Calculated properties

Within DFT-r2SCAN, TiMoCAs (space group P63mc) is found to have a volume of the conventional unit cell (8 atoms) of 105.5 Å³. Within r²SCAN+rVV10, NaAsTe2 (space group R-3m) is found to have a volume of the conventional unit cell (hexagonal axes, Z = 3) of 337.9 Å³. Mn2Au4Cu3 (space group C2/m) was studied in DFT-HSE06, where its volume of the conventional unit cell equals 278.4 Å³ and its number of atoms in the cell equals 18. rubidium hydrogen sulfide (RbHS) (space group No. 107) was studied in DFT-PBEsol, where its volume of the conventional unit cell equals 168.0 Å³ and its number of atoms in the cell equals 6. Within DFT-r2SCAN, Pd5In3 (space group Pbam) is found to have a volume of the conventional unit cell of 267.5 Å³, a number of atoms in the cell of 16 and a volume per atom of 16.72 Å³. Within DFT-r2SCAN, K2PdF3Br (space group No. 38) is found to have a volume of the conventional unit cell of 281.9 Å³ and a number of atoms in the cell of 14. tin (Sn) (space group No. 59) was studied in PET-OMat-S (machine-learned potential), where its volume of the conventional unit cell (2 atoms) equals 55.76 Å³. Ca4Au9Al13 (space group No. 187) was studied in DFT-r2SCAN, where its volume of the conventional unit cell (Z = 1) equals 495.8 Å³. Within DFT-r2SCAN, Ba8InRh7F40 (space group P-1) is found to have a volume of the conventional unit cell (56 atoms) of 805.3 Å³. KInTe2 (space group I4/mcm) was studied in PET-MAD-S 1.6 (machine-learned potential), where its volume of the conventional unit cell equals 560.6 Å³ and its number of formula units Z equals 4. Na2Pt (space group No. 225) was studied in DFT-r2SCAN, where its volume of the conventional unit cell (Z = 4) equals 302.8 Å³. Within DFT-r2SCAN, Ga4Al3NAs6 (space group No. 160) is found to have a volume of the conventional unit cell (hexagonal axes, Z = 3) of 880.7 Å³. Within BEEF-vdW, HfZrO4 (space group Cmmm) is found to have a volume of the conventional unit cell (12 atoms) of 155.6 Å³. Within r²SCAN+D3(BJ), BiN2F5 (space group No. 71) (remark: doubtful: two programs disagree under rev-vdW-DF2) is found to have a volume of the conventional unit cell (Z = 2) of 271.3 Å³ and a volume per atom of 16.96 Å³. TaCo3 (space group No. 139) was studied in DFT-PBEsol, where its volume of the conventional unit cell (Z = 4) equals 185.5 Å³ and its volume per atom equals 11.59 Å³. Lu5Fe2C7 (space group No. 65) was studied in DFT-PBE, where its volume of the conventional unit cell (28 atoms) equals 357.6 Å³ and its volume per atom equals 12.77 Å³. Within r²SCAN+U, dwornikite (NiSO4·H2O) is found to have a volume of the conventional unit cell (36 atoms) of 344.2 Å³. Within SevenNet-0 (machine-learned potential), ferroelectric lithium tantalate (space group No. 161) is found to have a volume of the conventional unit cell (hexagonal axes, 30 atoms) of 326.5 Å³. Within DFT-r2SCAN, hexagonal diplatinum silicide is found to have a volume of the conventional unit cell of 131.4 Å³, a number of formula units Z of 3 and a volume per atom of 14.60 Å³. CaMgGa3 (space group No. 119) was studied in DFT-r2SCAN, where its volume of the conventional unit cell equals 206.1 Å³, its number of atoms in the cell equals 10 and its volume per atom equals 20.61 Å³. Within DFT-r2SCAN, Co3Pd5 (space group P4/mmm) is found to have a volume of the conventional unit cell (8 atoms) of 108.9 Å³. PtIrGeSi (space group No. 31) was studied in PET-OMAD-S (machine-learned potential), where its volume of the conventional unit cell (Z = 2) equals 120.5 Å³. Within Stillinger-Weber (force field), Cd2ZnSe3 (space group No. 156) is found to have a volume of the conventional unit cell (6 atoms) of 155.4 Å³. bcc metallic lead was studied in DFT (LDA), where its volume of the conventional unit cell (2 atoms) equals 59.07 Å³. Within vdW-DF-cx, Be5Zn (space group No. 191) is found to have a volume of the conventional unit cell of 55.76 Å³ and a number of atoms in the cell of 6. Within r²SCAN+rVV10, C4H6O5N6 (space group No. 4) is found to have a volume of the conventional unit cell of 396.1 Å³ and a number of atoms in the cell of 42. osmium diphosphide (OsP2) (space group No. 71) was studied in DFT-PBEsol, where its volume of the conventional unit cell (Z = 2) equals 89.55 Å³ and its volume per atom equals 14.93 Å³. Within DFT-PBEsol, Sc4AgZn (space group No. 123) is found to have a volume of the conventional unit cell of 123.6 Å³ and a number of formula units Z of 1. ZrMnSi (space group No. 129) was studied in DFT-r2SCAN, where its volume of the conventional unit cell equals 97.50 Å³ and its number of atoms in the cell equals 6. GaScO3 (space group No. 161) was studied in DFT-PBEsol, where its volume of the conventional unit cell (hexagonal axes) equals 317.2 Å³ and its number of formula units Z equals 6. CrMn3P4 (space group No. 6) was studied in DFT-PBEsol, where its volume of the conventional unit cell (8 atoms) equals 90.90 Å³. potassium triborate (KB3O5) (space group No. 14) was studied in r²SCANh, where its volume of the conventional unit cell (Z = 12) equals 1296 Å³ and its volume per atom equals 12.00 Å³.